Simulation summary

| Crystal | Space group | Method | Atomisation energy per atom calculated with diffusion QMC [eV/atom] | experimental value |
|---|---|---|---|---|
| monoclinic strontium thiocyanate | C2/c | diffusion Monte Carlo on cohesion (with LDA's fixed nodes) | 5.18 | - |
| trigonal BaCa$_2$Sb$_2$ | P-3m1 | diffusion Monte Carlo on cohesion (with LDA's fixed nodes) | 3.43 | - |
| hexagonal phosphorus | P6$_3$/mmc | diffusion Monte Carlo on cohesion (with LDA's fixed nodes) | 3.24 | P (white, I-43m): cohesive energy 317 kJ/mol (enthalpy of atomisation at 298 K) |
| Ca2BeN2 | I4/mmm | diffusion Monte Carlo on cohesion (with LDA's fixed nodes) | 4.43 | - |